compound & symmetry & case & functional & remark & result \\
\hline
TiCoBe4 & Cmmm, No. 65 & no spin & r²SCAN & - & calculated density 4.06 g/cm3; E_coh 4.30 eV/atom; density of states at the Fermi energy 0.63 per eV per atom \\
HfZr2N3 & P-3m1 & - & r²SCAN & without LO-TO splitting & highest Γ-point phonon frequency 519 cm^-1 \\